r2SCAN+rVV10 run on HfTe (P4/nmm) finished: unit cell volume = 98.96 Å³, number of atoms in the cell = 4
BEEF-vdW run on Pd3MoTi2Ge3 (Amm2) finished: unit cell volume = 285.6 Å³, number of atoms in the cell = 18, volume per atom = 15.87 Å³
r2SCAN+D3(BJ) run on RuNb5 (P4/mmm) finished: unit cell volume = 101.5 Å³, number of atoms in the cell = 6
r2SCAN+rVV10 run on alpha-B6O finished: unit cell volume (hexagonal axes, Z = 6) = 306.2 Å³, volume per atom = 7.290 Å³
revTPSS run on AlAuFeTa (F-43m) (remark: not the ground state) finished: unit cell volume = 242.2 Å³, number of formula units Z = 4, volume per atom = 15.14 Å³
r²SCAN run on CuBa2ZnO4 (P4/mmm) finished: unit cell volume (Z = 1) = 140.2 Å³
r²SCAN run on GaZnCaSr2AsO4 (P2_1/m) finished: unit cell volume = 315.2 Å³, number of formula units Z = 2
r²SCAN run on ZnBa2O3 (C2/c) finished: unit cell volume = 835.7 Å³, number of formula units Z = 8
GGA-PBEsol run on UHf3C4 (Cmmm) finished: unit cell volume = 206.6 Å³, number of formula units Z = 2, volume per atom = 12.91 Å³
r²SCAN run on Zr3HfMg2N6 (C2/m) finished: unit cell volume = 276.2 Å³, number of formula units Z = 2
MACE-MPA-0 (machine-learned potential) run on W2Mg5CaO12 (P-1) finished: unit cell volume (20 atoms) = 227.8 Å³
rev-vdW-DF2 run on GeW4Se10 (P-3m1) finished: unit cell volume = 315.0 Å³, number of formula units Z = 1
GGA-PBEsol run on SnZrCa2O6 (Pmm2) finished: unit cell volume (Z = 1) = 136.6 Å³
GGA-PBEsol run on RuFe6Ge (P4/mmm) finished: unit cell volume (8 atoms) = 93.08 Å³, volume per atom = 11.63 Å³
r2SCAN+rVV10 run on CsFeZrSe3 (P21/m) finished: unit cell volume = 328.9 Å³, number of formula units Z = 2
r2SCAN+U run on FeF3 (I4_1/amd) finished: unit cell volume (16 atoms) = 221.3 Å³
PBE+D3(BJ) run on Mo2SSe3 (P3m1) finished: unit cell volume = 114.5 Å³, number of formula units Z = 1, volume per atom = 19.08 Å³
GGA-PBEsol run on BiIn2Se (Fd-3m) finished: unit cell volume = 1735 Å³, number of atoms in the cell = 64
GGA-PBEsol run on NiAs-type MnSb finished: unit cell volume (4 atoms) = 75.27 Å³, volume per atom = 18.82 Å³
mBEEF run on PtRuCa2O6 (C2/m) finished: unit cell volume = 229.4 Å³, number of formula units Z = 2
r²SCAN run on Ga (Cmce) finished: unit cell volume (8 atoms) = 153.7 Å³
GGA-PBEsol run on Ga3Mn (Fmmm) finished: unit cell volume (16 atoms) = 222.3 Å³, volume per atom = 13.89 Å³
MACE-MPA-0 (machine-learned potential) run on ordered Cs0.5Rb0.5GeCl3 (P4/mmm) finished: unit cell volume (10 atoms) = 302.8 Å³
r²SCAN run on La3Pd2Zn2Si4 (Immm) finished: unit cell volume = 451.7 Å³, number of atoms in the cell = 22